Simulation summary

Crystal; Space group; Functional; Heat of formation [eV atom⁻¹]
rhombohedral SiGe7; R3, no. 146; r2SCAN meta-GGA; 0.18
monoclinic Ac2Mo3Si4; P21/c, no. 14; r2SCAN meta-GGA; -0.43
TiGeO4; P21/c; r2SCAN meta-GGA; -2.53
full-Heusler Li2CaSn; -; r2SCAN+rVV10; -0.59
orthorhombic Rb2Te5; Cmcm, no. 63; r2SCAN+rVV10; -0.64
monoclinic Mg2AlTaN4; P2/c, no. 13; r2SCAN meta-GGA; -1.32
CaRhAl4Si2; P4/mmm; r2SCAN meta-GGA; -0.57
tetragonal MgHf; P4/nmm, no. 129; r2SCAN meta-GGA; -0.01